{"formula": "Ca4O9Ta2", "sg": "No. 14", "case": "point defect Ca(i)", "xc": "r2SCAN with HSE06 band edges", "remark": "further charges may be stable", "(+/2+) CTL above the VBM [eV]": 4.68, "(+/2+) CTL below the CBM [eV]": 0.90}
{"formula": "NaCl-type MgSe", "case": "point defect Se(i)", "xc": "DD-RSH-CAM", "(+/2+) CTL above the VBM [eV]": 0.71, "(+/2+) CTL below the CBM [eV]": 2.38, "(0/+) CTL above the VBM [eV]": 1.11, "(0/+) CTL below the CBM [eV]": 1.98}
{"formula": "bixbyite In2O3", "case": "C(O)-F(O) complex", "xc": "r2SCAN", "(+/3+) CTL above the VBM [eV]": 1.57, "(-/+) CTL above the VBM [eV]": 1.74}
{"formula": "cubic N4Zr3", "case": "point defect Li(i)", "xc": "r2SCAN with HSE06 band edges", "(0/+) CTL above the VBM [eV]": 1.56, "(0/+) CTL below the CBM [eV]": 0.00}
{"formula": "YAM (Al2O9Y4)", "case": "point defect Mg(Al), 4e (0.09, 0.68, 0.38)", "xc": "HSE06", "(-/+) CTL above the VBM [eV]": 1.13, "(-/+) CTL below the CBM [eV]": 5.00}
{"formula": "Pt2SiSnTi2", "sg": "No. 6", "case": "point defect Sb(Si), crystallographic site 1b, atomic coordinates (0.62, 0.5, 0.37)", "xc": "r2SCAN with HSE06 band edges", "remark": "further charges may be stable", "(0/+) CTL above the VBM [eV]": 1.42, "(0/+) CTL below the CBM [eV]": 0.02}
{"formula": "GeS4Si", "sg": "No. 82", "case": "point defect V(S)", "xc": "r2SCAN with HSE06 band edges", "(0/2+) CTL above the VBM [eV]": 1.03, "(0/2+) CTL below the CBM [eV]": 2.55, "(-/0) CTL above the VBM [eV]": 2.77, "(-/0) CTL below the CBM [eV]": 0.81, "(2-/-) CTL above the VBM [eV]": 3.16, "(2-/-) CTL below the CBM [eV]": 0.42}
{"formula": "monoclinic HfO2", "sg": "P21/c", "case": "C on O's site next to Y on Hf's site", "xc": "HSE06", "(3-/2-) CTL above the VBM [eV]": 3.65, "(3-/2-) CTL below the CBM [eV]": 2.04}
{"formula": "wolframite-type InO4V", "case": "point defect H(i)", "xc": "r2SCAN with HSE06 band edges", "(0/+) CTL above the VBM [eV]": 2.39, "(0/+) CTL below the CBM [eV]": 0.65}
{"formula": "cubic O3Y2", "case": "Zr(Y)-H(i) complex", "xc": "HSE06", "(0/2+) CTL above the VBM [eV]": 3.21, "(0/2+) CTL below the CBM [eV]": 2.45, "(-/0) CTL above the VBM [eV]": 5.28, "(-/0) CTL below the CBM [eV]": 0.38, "(2-/-) CTL above the VBM [eV]": 5.51, "(2-/-) CTL below the CBM [eV]": 0.15}
{"formula": "layered perovskite La2O7Ti2", "sg": "No. 4", "case": "point defect O(i)", "xc": "r2SCAN with HSE06 band edges", "(2-/0) CTL above the VBM [eV]": 2.52, "(2-/0) CTL below the CBM [eV]": 1.97}
{"formula": "ilmenite-type LiNbO3", "case": "point defect Cl(O)", "xc": "r2SCAN with HSE06 band edges", "(0/+) CTL above the VBM [eV]": 3.99}
{"formula": "tetragonal BH4Na", "sg": "No. 137", "case": "point defect V(H)", "xc": "DD-RSH-CAM", "(0/+) CTL above the VBM [eV]": 5.72, "(0/+) CTL below the CBM [eV]": 4.23, "(-/0) CTL above the VBM [eV]": 6.90, "(-/0) CTL below the CBM [eV]": 3.04}
{"formula": "K3Ge(OH)S3·H2O", "sg": "No. 2", "case": "point defect Al(Ge)", "xc": "r2SCAN with HSE06 band edges", "remark": "further charges may be stable", "(-/0) CTL above the VBM [eV]": 1.75, "(-/0) CTL below the CBM [eV]": 2.52}
{"formula": "CuGeS7Y3", "sg": "No. 173", "case": "point defect Y(Cu)", "xc": "r2SCAN with HSE06 band edges", "remark": "further charges may be stable", "(0/2+) CTL above the VBM [eV]": 2.24, "(0/2+) CTL below the CBM [eV]": 0.62}
{"formula": "Ga3InN4", "sg": "No. 8", "case": "point defect Ga(i)", "xc": "r2SCAN with HSE06 band edges", "remark": "further charges may be stable", "(2+/3+) CTL above the VBM [eV]": 2.02, "(2+/3+) CTL below the CBM [eV]": 0.16, "(+/2+) CTL above the VBM [eV]": 2.06, "(+/2+) CTL below the CBM [eV]": 0.12, "(0/+) CTL above the VBM [eV]": 2.16, "(0/+) CTL below the CBM [eV]": 0.02}